Computed values

MgZr₅Zn₆ (Immm); DFT-r2SCAN; mean net atomic charge of Mg from Bader analysis: 1.55 e; mean net atomic charge of Zr from Bader analysis: 1.10 e; mean net atomic charge of Zn from Bader analysis: -1.17 e
In (Fddd); DFT-r2SCAN; mean net atomic charge of In from Bader analysis: 0.00 e
LaCe₂O₄I (P4/mmm); r²SCAN+U; mean net atomic charge of La from Bader analysis: 2.16 e; mean net atomic charge of Ce from Bader analysis: 2.01 e; mean net atomic charge of O from Bader analysis: -1.35 e; mean net atomic charge of I from Bader analysis: -0.79 e
Ba₂AuGaTe₅ (Cmc2₁); r²SCAN+rVV10; mean net atomic charge of Ba from Bader analysis: 1.39 e; mean net atomic charge of Au from Bader analysis: -0.28 e; mean net atomic charge of Ga from Bader analysis: 0.65 e; mean net atomic charge of Te from Bader analysis: -0.63 e
Rb₂W₂O₇ (P2₁/c); DFT-r2SCAN; mean net atomic charge of Rb from Bader analysis: 0.89 e; mean net atomic charge of W from Bader analysis: 3.10 e; mean net atomic charge of O from Bader analysis: -1.14 e
Y₂Rh₅Sb₃ (Cmc2₁); DFT-r2SCAN; mean net atomic charge of Y from Bader analysis: 1.71 e; mean net atomic charge of Rh from Bader analysis: -0.69 e; mean net atomic charge of Sb from Bader analysis: 0.02 e
anti-CdCl2-type Cs₂O; r²SCAN+rVV10; mean net atomic charge of Cs from Bader analysis: 0.71 e; mean net atomic charge of O from Bader analysis: -1.41 e
Y₂CuSe (Cmcm); DFT-r2SCAN; mean net atomic charge of Y from Bader analysis: 1.62 e; mean net atomic charge of Cu from Bader analysis: -1.61 e; mean net atomic charge of Se from Bader analysis: -1.62 e
LaBi5 (Cmmm); r²SCAN+rVV10; mean net atomic charge of La from Bader analysis: 1.39 e; mean net atomic charge of Bi from Bader analysis: -0.28 e
Ag₂Zn₃Al₇ (P2/m); DFT-r2SCAN; mean net atomic charge of Ag from Bader analysis: -1.02 e; mean net atomic charge of Zn from Bader analysis: -0.35 e; mean net atomic charge of Al from Bader analysis: 0.44 e
C₇H₆BFO₂ (P1̄); r²SCAN+rVV10; mean net atomic charge of C from Bader analysis: 0.03 e; mean net atomic charge of H from Bader analysis: 0.17 e; mean net atomic charge of B from Bader analysis: 2.29 e; mean net atomic charge of O from Bader analysis: -1.41 e; mean net atomic charge of F from Bader analysis: -0.69 e
YZn₃As₃ (Ama2); DFT-r2SCAN; mean net atomic charge of Y from Bader analysis: 1.83 e; mean net atomic charge of Zn from Bader analysis: 0.59 e; mean net atomic charge of As from Bader analysis: -1.20 e
Sr₂CuTeS₅ (Cmc2₁); DFT-r2SCAN; mean net atomic charge of Sr from Bader analysis: 1.55 e; mean net atomic charge of Cu from Bader analysis: 0.61 e; mean net atomic charge of Te from Bader analysis: 1.23 e; mean net atomic charge of S from Bader analysis: -0.99 e
Cu₂NiGeTe₄ (I4̄2m); r²SCAN+rVV10; mean net atomic charge of Cu from Bader analysis: 0.18 e; mean net atomic charge of Ni from Bader analysis: 0.13 e; mean net atomic charge of Ge from Bader analysis: 0.38 e; mean net atomic charge of Te from Bader analysis: -0.22 e
HfNi₁₅Sn₄ (P4/mmm); DFT-r2SCAN; mean net atomic charge of Hf from Bader analysis: 1.59 e; mean net atomic charge of Ni from Bader analysis: -0.26 e; mean net atomic charge of Sn from Bader analysis: 0.57 e
LiCo(CO₃)(PO₄) (P2₁); r²SCAN+U; mean net atomic charge of Li from Bader analysis: 0.92 e; mean net atomic charge of Co from Bader analysis: 1.74 e; mean net atomic charge of C from Bader analysis: 2.39 e; mean net atomic charge of P from Bader analysis: 3.88 e; mean net atomic charge of O from Bader analysis: -1.28 e
Ca₂MnIr₄Ga₃ (P4̄m2); DFT-r2SCAN; mean net atomic charge of Ca from Bader analysis: 1.45 e; mean net atomic charge of Mn from Bader analysis: 0.73 e; mean net atomic charge of Ir from Bader analysis: -1.25 e; mean net atomic charge of Ga from Bader analysis: 0.46 e
Sr₃Al₃Ge₂SbO₁₄ (P321); DFT-r2SCAN; mean net atomic charge of Sr from Bader analysis: 1.68 e; mean net atomic charge of Al from Bader analysis: 2.57 e; mean net atomic charge of Ge from Bader analysis: 2.43 e; mean net atomic charge of Sb from Bader analysis: 3.11 e; mean net atomic charge of O from Bader analysis: -1.48 e
C₆H₂₀FeN₁₄O₈ (P1̄); r²SCAN+rVV10; mean net atomic charge of Fe from Bader analysis: 1.56 e; mean net atomic charge of C from Bader analysis: 1.22 e; mean net atomic charge of O from Bader analysis: -1.28 e; mean net atomic charge of N from Bader analysis: -0.69 e; mean net atomic charge of H from Bader analysis: 0.55 e
BiIn₃S₆ (P2₁/m); r²SCAN+rVV10; mean net atomic charge of Bi from Bader analysis: 1.40 e; mean net atomic charge of In from Bader analysis: 1.41 e; mean net atomic charge of S from Bader analysis: -0.94 e
Li3CrCl6 (R-3); r²SCAN+U; mean net atomic charge of Li from Bader analysis: 0.92 e; mean net atomic charge of Cr from Bader analysis: 1.68 e; mean net atomic charge of Cl from Bader analysis: -0.74 e
Co₅Ni₄ (I4/mmm); DFT-r2SCAN; mean net atomic charge of Co from Bader analysis: 0.11 e; mean net atomic charge of Ni from Bader analysis: -0.13 e
Mg2TeI2 (R-3m); r²SCAN+rVV10; mean net atomic charge of Mg from Bader analysis: 1.66 e; mean net atomic charge of Te from Bader analysis: -1.64 e; mean net atomic charge of I from Bader analysis: -0.84 e
Ru2GaGe (Fm-3m); DFT-r2SCAN; mean net atomic charge of Ru from Bader analysis: -0.49 e; mean net atomic charge of Ga from Bader analysis: 0.61 e; mean net atomic charge of Ge from Bader analysis: 0.37 e
NbIrZn (P6̄2m); DFT-r2SCAN; mean net atomic charge of Nb from Bader analysis: 1.24 e; mean net atomic charge of Ir from Bader analysis: -1.36 e; mean net atomic charge of Zn from Bader analysis: 0.12 e
In₇GeIrO₈ (F4̄3m); DFT-r2SCAN; mean net atomic charge of In from Bader analysis: 1.35 e; mean net atomic charge of Ge from Bader analysis: 2.42 e; mean net atomic charge of Ir from Bader analysis: -1.41 e; mean net atomic charge of O from Bader analysis: -1.31 e
Pd₉AuBi₂ (P4/mmm); DFT-r2SCAN; mean net atomic charge of Pd from Bader analysis: -0.14 e; mean net atomic charge of Au from Bader analysis: -0.20 e; mean net atomic charge of Bi from Bader analysis: 0.72 e
MoGaGe (Fdd2); DFT-r2SCAN; mean net atomic charge of Mo from Bader analysis: 0.31 e; mean net atomic charge of Ga from Bader analysis: 0.06 e; mean net atomic charge of Ge from Bader analysis: -0.37 e
Cs₂HgF₆ (P6₃mc); DFT-r2SCAN; mean net atomic charge of Cs from Bader analysis: 0.94 e; mean net atomic charge of Hg from Bader analysis: 1.77 e; mean net atomic charge of F from Bader analysis: -0.61 e
Ag₂PdCl₅ (Cmcm); r²SCAN+rVV10; mean net atomic charge of Ag from Bader analysis: 0.66 e; mean net atomic charge of Pd from Bader analysis: 0.89 e; mean net atomic charge of Cl from Bader analysis: -0.44 e
Li₃Mn₂HfSe₆ (C2/m); DFT-r2SCAN; mean net atomic charge of Li from Bader analysis: 0.90 e; mean net atomic charge of Mn from Bader analysis: 1.22 e; mean net atomic charge of Hf from Bader analysis: 2.14 e; mean net atomic charge of Se from Bader analysis: -1.21 e
MnV₅(PO₄)₆ (P1); r²SCAN+U; mean net atomic charge of Mn from Bader analysis: 1.65 e; mean net atomic charge of V from Bader analysis: 2.10 e; mean net atomic charge of P from Bader analysis: 3.90 e; mean net atomic charge of O from Bader analysis: -1.48 e